Calculated properties

a (010)-oriented Cs2In2As2O surface in C2/m, No. 12 (10.8 Å thick layer) was studied in AM05, where its surface ionisation energy equals 3.43 eV. Within PBEsol, a (11-20)-oriented KClF6 surface in R-3, No. 148 (3.7 Å thick layer) is found to have a surface ionisation energy of 8.22 eV. The (110) surface of C14H16CuN6S2 in Cmc21 (ending in H over H (out of H2S), C, 2 H, N, HS (out of H2S) and 2 C, from the bulk band edges) was studied in r²SCAN+rVV10, where its surface ionisation energy equals 5.19 eV. Within HSE06, a (010)-oriented surface of SrVO2(PO4) in P21/c, No. 14 (terminated by O over Sr, O and O, from the bulk band edges) is found to have a surface ionisation energy of 7.79 eV. a (001)-oriented Rb2CdO2 surface in Pbcn, No. 60 (12.6 Å thick layer) was studied in r²SCAN, where its surface ionisation energy equals 3.04 eV. Within HSE06, a (112)-oriented NaLi3(NH2)4 surface in I-4, No. 82 (terminated by NaLiH over H, from the bulk band edges) is found to have a surface ionisation energy of 4.91 eV. Within HISS, the (100) surface of NaNpCO5 in Pmn21 (7.3 Å film) is found to have a surface ionisation energy of 3.44 eV. Within HSE12s, a (100)-oriented ordered In0.6Al0.4Sb surface in I-4m2, No. 119 (6.8 Å thick layer) is found to have a surface ionisation energy of 5.01 eV. Within r²SCAN, a (100)-oriented Mg(NO3)2 surface in Pa-3, No. 205 (terminated by O over NO, from the bulk band edges) is found to have a surface ionisation energy of 9.23 eV. a (010)-oriented Mg2PdO4 surface in Cmmm, No. 65 (terminated by PdO2 over O, from the bulk band edges) was studied in HSE06, where its surface ionisation energy equals 8.04 eV. Within r²SCAN, a (101)-oriented RbSc3O5 surface in Pnma, No. 62 is found to have a surface ionisation energy of 4.26 eV. Within HSE06, a (101)-oriented Sr2Fe2OSe2F2 surface in I4/mmm, No. 139 (terminated by FeO over Sr, from the bulk band edges) is found to have a surface ionisation energy of 4.28 eV. a (11-23)-oriented Li7NbO6 surface in R3, No. 146 (terminated by Li over 2 Li, from the bulk band edges) was studied in r²SCAN, where its surface ionisation energy equals 5.05 eV. The (110) surface of Na3SbO3 in I-43m (ending in 2 Na over 2 O, from the bulk band edges) was studied in HSE06, where its surface ionisation energy equals 4.47 eV. The (010) surface of Cu6Zn3Sn3Se4S8 in Cm (ending in Cu6S6 over Zn3Sn3Se4S2, from the bulk band edges) was studied in r²SCAN, where its surface ionisation energy equals 5.59 eV. The (001) surface of Y4TiO4Se4 in C2/m (ending in O over 2 Y, from the bulk band edges) was studied in HSE06, where its surface ionisation energy equals 5.15 eV. The (110) surface of K4TeO5 in I4 was studied in r²SCAN, where its surface ionisation energy equals 3.22 eV. Within HSE06, the (001) surface of Ba3Ce2(CO3)5F2 in C2/m (ending in 2 O over BaC, from the bulk band edges) is found to have a surface ionisation energy of 4.87 eV. Within r²SCAN+U, a (100)-oriented SrCrF4 surface in I4/mcm, No. 140 (terminated by 2 F over SrCr, from the bulk band edges) is found to have a surface ionisation energy of 5.49 eV. a (110)-oriented pyrochlore Gd2Ru2O7 surface (terminated by half a plane of O over half a plane of GdRu, half a plane of O and GdRuO3, from the bulk band edges) was studied in r²SCAN, where its surface ionisation energy equals 4.27 eV. a (0001)-oriented YScO3 surface in R-3, No. 148 (terminated by Sc over 3 O, from the bulk band edges) was studied in r²SCAN, where its surface ionisation energy equals 4.22 eV. Within r²SCAN, the (10-10) surface of BaBeGeO4 in P31c is found to have a surface ionisation energy of 4.88 eV. a (110)-oriented C20H12FeN8Pd surface in P-1, No. 2 (terminated by N (out of C2HN) over H, H, C2H (out of C2HN) and C, from the bulk band edges) was studied in HSE06, where its surface ionisation energy equals 6.07 eV. The (10-12) surface of SrAgP in P63/mmc (ending in AgP over 2 Sr, from the bulk band edges) was studied in HSE06, where its surface ionisation energy equals 3.11 eV. a (11-1)-oriented CuAlTeS surface in Cc, No. 9 (terminated by Cu over S, from the bulk band edges) was studied in r²SCAN, where its surface ionisation energy equals 5.11 eV. Within r²SCAN, the (001) surface of NaLa2IrO6 in P21/c (ending in 1.5 O (out of 2 O) over NaIr, from the bulk band edges) is found to have a surface ionisation energy of 4.62 eV. Within PBEsol, the (100) surface of MgZnS2 in Pnma (9.4 Å film) is found to have a surface ionisation energy of 5.68 eV. a (010)-oriented FeNbO4 surface in C2/m, No. 12 (terminated by half a plane of FeNbO4 over FeNbO4, from the bulk band edges) was studied in HSE06, where its surface ionisation energy equals 7.68 eV. a (11-20)-oriented PbSiF6 surface in R-3m, No. 166 was studied in r²SCAN, where its surface ionisation energy equals 9.59 eV. a (001)-oriented CuAlTe2 surface in Pm, No. 6 (terminated by Te over CuAl, from the bulk band edges) was studied in HSE06, where its surface ionisation energy equals 4.89 eV. a (210)-oriented PtAsP surface in P213, No. 198 (terminated by P over P and 2 Pt, from the bulk band edges) was studied in r²SCAN, where its surface ionisation energy equals 5.37 eV. a (100)-oriented ordered ZnTe0.8Se0.2 surface in Imm2, No. 44 was studied in r²SCAN+rVV10, where its surface ionisation energy equals 5.50 eV.